Simulation summary

C replacing N adjacent to Li replacing Al in wurtzite aluminum nitride (P6_3mc, #186) was studied in hybrid DFT (HSE06) (remark: C_N–Li_Al(+3) can rearrange into a lower defect; C_N–Li_Al(+2) has rearranged away from the named sites; C_N–Li_Al can rearrange into a lower defect), where its transition level above valence band (+3/+2) equals 1.17 eV and its transition level below conduction band (+3/+2) equals 4.43 eV. Ti3GaN2 (P63/mmc) was studied in LDA (VWN), where its density of states within about 0.4 eV of the Fermi level equals 0.493 states/eV per atom. OsSc5Zn4 (R-3m, #166) was studied in DFT (r2SCAN), where its shear modulus equals 53 GPa and its Young's modulus equals 134 GPa. alpha-Ga4GeO8 (C2/m, #12) was studied in r²SCAN shifted to the HSE06 gap, where its onset of direct absorption at 1 per μm equals 4.83 eV, its calculated onset above band gap equals 0.58 eV, its onset of direct absorption at 10 per μm equals 5.53 eV, its direct absorption at 589 nm equals 0.00 per μm and its efficiency of an ideal solar cell 0.5 μm thick by direct absorption equals 0.0 %. Within DFT (r2SCAN), CuRhY2 (P4/mmm, #123) is found to have a quadrupole coupling size (Cu) of 2.50 MHz and a highest NQR line (Cu) of 1.25 MHz. Mn2TiV (P4/mmm, #123) was studied in DFT (r2SCAN), where its quadrupole coupling size (V) equals 0.673 MHz, its highest NQR line (V) equals 0.144 MHz, its field gradient Vzz (Mn) equals 0.32 ×10²¹ V/m², its field gradient's asymmetry (Mn) equals 0.77, its quadrupole coupling size (Mn) equals 2.55 MHz and its highest NQR line (Mn) equals 0.702 MHz. Within rev-vdW-DF2, rutile TiO2 (P42/mnm) is found to have an energy of formation of -3.21 eV per atom. In experiments on it, the formation enthalpy is -944 kJ/mol (rutile, 298 K). Within r²SCAN+U+rVV10, Cs2HgMoCl6 (R-3m) is found to have an energy above hull of 105 meV/atom, a density of 4.18 g/cm³ and a formation energy with spin-orbit coupling of -1.528 eV/atom.